MoI3 in P63/mcm, at 600 K / r²SCAN+U+rVV10 / median speed (heat carriers along the worst direction): 0.81 km/s / median lifetime (heat carriers along the worst direction): 6.7 ps
BaCrCuTe₃ in P2₁/m, at 600 K / r²SCAN+rVV10 / median speed (heat carriers along the worst direction): 1.1 km/s / median lifetime (heat carriers along the worst direction): 8.6 ps
B₂BaO₁₃S₃ in Pnma, at 300 K / DFT-r2SCAN / median speed (heat carriers along the worst direction): 1.7 km/s
Cl₆KMgTi in C2/c, at 300 K / r²SCAN+U+rVV10 / median speed (heat carriers along the best direction): 1.7 km/s / median lifetime (heat carriers along the best direction): 2.9 ps